crystal & space group & method & remark & result \\
\hline
GaInIr & P-62m & r2SCAN & - & L* value 82; CIELAB a* 0.00; b* 8; chroma (C*_ab) 8 \\
K3O9Os2Tm & P-3m1 & HSE06 & 4f moments left out & largest magnitude of the magnetisation integrated over one Os-centred atomic sphere 0.65 Bohr magnetons \\
BiNbO5Sr & Pna21 & r2SCAN & - & volume 14.5 Å3/atom \\
Br6EuRb4 & R-3c & r²SCAN+rVV10 & - & E above hull 9 meV/atom; cohesive energy E_c 3.41 eV/atom; density 3.92 g/cm^3 \\